crystal & space group & functional & result \\
\hline
Ti$_{4}$CoIr intermetallic & P4/mmm & r²SCAN & hull distance 35 meV per atom; atomisation energy per atom 5.61 eV atom⁻¹; density of states at the Fermi level 0.56 per eV per atom; unrenormalized Sommerfeld coefficient γ$_{0}$ 7.92 mJ/(mol K²); ρ 8.25 g/cc; E$_{form}$ (SOC) -0.509 eV atom⁻¹ \\
CaNiSn$_{2}$ intermetallic & Cmcm & r²SCAN & hull distance 7 meV per atom; atomisation energy per atom 3.79 eV atom⁻¹; density of states at the Fermi level 0.33 per eV per atom; unrenormalized Sommerfeld coefficient γ$_{0}$ 3.12 mJ/(mol K²); ρ 6.43 g/cc; E$_{form}$ (SOC) -0.476 eV atom⁻¹ \\
Mg2Ir5InB2 & P4/mbm & r²SCAN & hull distance 0.0 meV per atom; atomisation energy per atom 5.85 eV atom⁻¹; density of states at the Fermi level 0.25 per eV per atom; unrenormalized Sommerfeld coefficient γ$_{0}$ 5.9 mJ/(mol K²); ρ 13.86 g/cc; E$_{form}$ (SOC) -0.442 eV atom⁻¹ \\
Y3CTe2 & C2/c & r2SCAN+rVV10 & hull distance 64 meV per atom; atomisation energy per atom 5.50 eV atom⁻¹; density of states at the Fermi level 0.38 per eV per atom; unrenormalized Sommerfeld coefficient γ$_{0}$ 5.28 mJ/(mol K²); ρ 5.95 g/cc; E$_{form}$ (SOC) -1.208 eV atom⁻¹ \\
U2Np3NbN6 & C2/m & r²SCAN & hull distance 20 meV per atom; atomisation energy per atom 6.45 eV atom⁻¹; density of states at the Fermi level 0.56 per eV per atom; unrenormalized Sommerfeld coefficient γ$_{0}$ 15.8 mJ/(mol K²); ρ 13.55 g/cc; E$_{form}$ (SOC) -1.548 eV atom⁻¹ \\
Ba2SrZn2 & P4/mbm & r²SCAN & hull distance 68 meV per atom; atomisation energy per atom 1.86 eV atom⁻¹; density of states at the Fermi level 0.69 per eV per atom; unrenormalized Sommerfeld coefficient γ$_{0}$ 8.10 mJ/(mol K²); ρ 4.22 g/cc \\
Li$_{4}$Pd$_{2}$TlGe (lithium palladium thallium germanide) & P$\bar{4}$m2 & r²SCAN & hull distance 0.0 meV per atom; atomisation energy per atom 3.03 eV atom⁻¹; density of states at the Fermi level 0.34 per eV per atom; unrenormalized Sommerfeld coefficient γ$_{0}$ 6.40 mJ/(mol K²); ρ 7.12 g/cc; E$_{form}$ (SOC) -0.482 eV atom⁻¹ \\
Ca8Pd2Pt & Cm & r²SCAN & hull distance 76 meV per atom; atomisation energy per atom 3.24 eV atom⁻¹; density of states at the Fermi level 0.46 per eV per atom; unrenormalized Sommerfeld coefficient γ$_{0}$ 12.0 mJ/(mol K²); ρ 3.57 g/cc; E$_{form}$ (SOC) -0.456 eV atom⁻¹ \\
MnPd$_{3}$Zn$_{4}$ intermetallic & P4/mmm & r²SCAN & hull distance 22 meV per atom; atomisation energy per atom 3.13 eV atom⁻¹; density of states at the Fermi level 0.37 per eV per atom; unrenormalized Sommerfeld coefficient γ$_{0}$ 6.88 mJ/(mol K²); ρ 9.40 g/cc \\
Ge$_{2}$P$_{2}$Sr & R$\bar{3}$m & r2SCAN+rVV10 & hull distance 123 meV per atom; atomisation energy per atom 3.91 eV atom⁻¹; density of states at the Fermi level 0.03 per eV per atom; unrenormalized Sommerfeld coefficient γ$_{0}$ 0.35 mJ/(mol K²); ρ 4.48 g/cc \\
MnRhPt$_{2}$ intermetallic & Cmmm & r²SCAN & hull distance 12 meV per atom; atomisation energy per atom 5.45 eV atom⁻¹; density of states at the Fermi level 0.68 per eV per atom; unrenormalized Sommerfeld coefficient γ$_{0}$ 6.40 mJ/(mol K²); ρ 15.61 g/cc; E$_{form}$ (SOC) -0.425 eV atom⁻¹ \\
Y$_{2}$Ni$_{12}$Si$_{7}$ (yttrium nickel silicide) & P$\bar{6}$ & r²SCAN & hull distance 13 meV per atom; atomisation energy per atom 5.28 eV atom⁻¹; density of states at the Fermi level 0.41 per eV per atom; unrenormalized Sommerfeld coefficient γ$_{0}$ 20.4 mJ/(mol K²); ρ 6.78 g/cc \\
Na$_{3}$Pd$_{5}$F$_{12}$ (sodium palladium fluoride) & C2/m & r²SCAN & hull distance 56 meV per atom; atomisation energy per atom 3.52 eV atom⁻¹; density of states at the Fermi level 0.09 per eV per atom; unrenormalized Sommerfeld coefficient γ$_{0}$ 4.2 mJ/(mol K²); ρ 4.84 g/cc \\
Ag$_{9}$ZnAl$_{2}$ intermetallic & P4/mmm & r²SCAN & hull distance 44 meV per atom; atomisation energy per atom 2.89 eV atom⁻¹; density of states at the Fermi level 0.28 per eV per atom; unrenormalized Sommerfeld coefficient γ$_{0}$ 7.9 mJ/(mol K²); ρ 9.09 g/cc \\
WAlB4 & Immm & r²SCAN & hull distance 113 meV per atom; atomisation energy per atom 6.17 eV atom⁻¹; density of states at the Fermi level 0.31 per eV per atom; unrenormalized Sommerfeld coefficient γ$_{0}$ 4.38 mJ/(mol K²); ρ 8.22 g/cc; E$_{form}$ (SOC) -0.101 eV atom⁻¹ \\
BaPt$_{5}$Ge$_{3}$ (barium platinum germanide) & Cmcm & r²SCAN & hull distance 0.0 meV per atom; atomisation energy per atom 5.36 eV atom⁻¹; density of states at the Fermi level 0.38 per eV per atom; unrenormalized Sommerfeld coefficient γ$_{0}$ 8.01 mJ/(mol K²); ρ 13.01 g/cc; E$_{form}$ (SOC) -0.652 eV atom⁻¹ \\